DFT results

hexagonal CuCeSi (P6_3/mmc)
functional: r²SCAN
bare plasma frequency ω_pl: 1.80 eV
square root of the mean-square Fermi velocity: 2.35 ×10⁵ m/s
ρ_0λ product: 46.0 ×10⁻¹⁶ Ω m²
smallest intraband plasma frequency: 0.86 eV
ω_p,max: 2.12 eV
resistivity–mean free path product along the best axis: 35.0 ×10⁻¹⁶ Ω m²

triclinic AlAuPd (P-1)
functional: r²SCAN
bare plasma frequency ω_pl: 5.96 eV
square root of the mean-square Fermi velocity: 8.80 ×10⁵ m/s
ρ_0λ product: 12.9 ×10⁻¹⁶ Ω m²
smallest intraband plasma frequency: 5.25 eV
ω_p,max: 6.55 eV
resistivity–mean free path product along the best axis: 11.3 ×10⁻¹⁶ Ω m²

monoclinic SnPdBa4 (C2/c)
functional: r²SCAN
bare plasma frequency ω_pl: 1.47 eV
square root of the mean-square Fermi velocity: 2.28 ×10⁵ m/s
ρ_0λ product: 56.7 ×10⁻¹⁶ Ω m²
smallest intraband plasma frequency: 1.19 eV
ω_p,max: 1.68 eV
resistivity–mean free path product along the best axis: 47.0 ×10⁻¹⁶ Ω m²

orthorhombic CoDySi2 (Cmcm)
functional: r²SCAN
bare plasma frequency ω_pl: 4.68 eV
square root of the mean-square Fermi velocity: 5.59 ×10⁵ m/s
ρ_0λ product: 12.9 ×10⁻¹⁶ Ω m²
smallest intraband plasma frequency: 2.72 eV
ω_p,max: 5.79 eV
resistivity–mean free path product along the best axis: 8.65 ×10⁻¹⁶ Ω m²

Sr2Ni7 (R-3m)
functional: r²SCAN
bare plasma frequency ω_pl: 2.76 eV
square root of the mean-square Fermi velocity: 2.44 ×10⁵ m/s
ρ_0λ product: 18.5 ×10⁻¹⁶ Ω m²
smallest intraband plasma frequency: 2.12 eV
ω_p,max: 3.03 eV
resistivity–mean free path product along the best axis: 16.3 ×10⁻¹⁶ Ω m²

CoNi9Sb2 (P4/mmm)
functional: r²SCAN
bare plasma frequency ω_pl: 2.27 eV
square root of the mean-square Fermi velocity: 1.57 ×10⁵ m/s
ρ_0λ product: 21.1 ×10⁻¹⁶ Ω m²
smallest intraband plasma frequency: 2.01 eV
ω_p,max: 2.39 eV
resistivity–mean free path product along the best axis: 19.6 ×10⁻¹⁶ Ω m²

tetragonal Mn3Si4 (I4/mmm)
functional: r²SCAN
bare plasma frequency ω_pl: 2.87 eV
square root of the mean-square Fermi velocity: 2.81 ×10⁵ m/s
ρ_0λ product: 19.4 ×10⁻¹⁶ Ω m²
smallest intraband plasma frequency: 1.26 eV
ω_p,max: 3.40 eV
resistivity–mean free path product along the best axis: 14.1 ×10⁻¹⁶ Ω m²

tetragonal CuNi3 (I4/mmm)
functional: r²SCAN
bare plasma frequency ω_pl: 5.90 eV
square root of the mean-square Fermi velocity: 4.04 ×10⁵ m/s
ρ_0λ product: 8.20 ×10⁻¹⁶ Ω m²
smallest intraband plasma frequency: 5.80 eV
ω_p,max: 5.96 eV
resistivity–mean free path product along the best axis: 7.78 ×10⁻¹⁶ Ω m²